Within PET-OMat-S (machine-learned potential), SiSbTe3 (P1) (remark: doubtful: it includes the strain energy of another functional's geometry) is found to have a total energy with respect to the Cm configuration with 33% unlike-atom pairs of -0.887 meV/atom.

Within r²SCAN, SrAl4Sb2O12 (I4/m) (300 K) is found to have a cubic anharmonicity of the forces at classical thermal amplitudes as a percentage of the harmonic term of 11, a 4ph percentage of the scattering rate of heat-carrying modes of 9 and a percentage of lattice thermal conductivity from wave-like tunnelling of 10.

NbRhGe (F-43m) was studied in r²SCAN, where its mean atomic volume equals 17 A^3/atom.

Within r²SCAN, HoMoO4F (P21/c) is found to have an elastic stiffness C46 of 4.7 GPa.

Sr2NbWO5N (Pmmm) (wavelength: 633, thickness: 10) was studied in r²SCAN, where its reflectance difference between polarizations at 633 nm equals 6 points.

Cr4GaC2As (P-6m2) was studied in r²SCAN, where its EFG Vzz (Ga) equals -15.9 ×10²¹ V/m², its Ga quadrupolar asymmetry parameter ηQ equals 0.00, its abs(CQ) for Ga equals 65.6 MHz, its highest pure quadrupole resonance frequency of gallium equals 32.8 MHz, its EFG Vzz (C) equals 0.28 ×10²¹ V/m² and its C quadrupolar asymmetry parameter ηQ equals 0.00.

Within r2SCAN+U, CuNiFe4O8 (C2/m) (300 K) is found to have a cubic anharmonicity of the forces at classical thermal amplitudes as a percentage of the harmonic term of 18, a 4ph percentage of the scattering rate of heat-carrying modes of 4 and a percentage of lattice thermal conductivity from wave-like tunnelling of 2.

As_Se in NaAg2TlSe2 (P-3m1) (1 of 18 replaced) was studied in r2SCAN+D4+SOC (remark: doubtful: it includes the strain energy of another functional's geometry), where its substitution energy equals 1.4 eV.

Within r²SCAN, BaAs2O6 (C2/c) is found to have a mean vibrational wavenumber of the Ba sublattice of 97 cm-1, a mean vibrational wavenumber of the As sublattice of 312 cm-1 and a mean vibrational wavenumber of the O sublattice of 477 cm-1.

Within PBEsol+D3(BJ), B8 magnesium telluride is found to have an energy relative to the R3m phase of -143.1 meV/atom.

Within r2SCAN+rVV10, C16H20N2O (C2) is found to have a 2p orbital population per C atom (occupied states) of 2.9, a normalized first moment of the occupied C 2p projected density of states about the VBM of -4.86 eV, a 1s orbital population per H atom (occupied states) of 0.7, a normalized first moment of the occupied H 1s projected density of states about the VBM of -5.81 eV, a 2p orbital population per O atom (occupied states) of 4.7 and a normalized first moment of the occupied O 2p projected density of states about the VBM of -3.29 eV.

Within r²SCAN, Ti3NbGa2 (P-3m1) is found to have a Curie-Weiss temperature θCW of 53 K.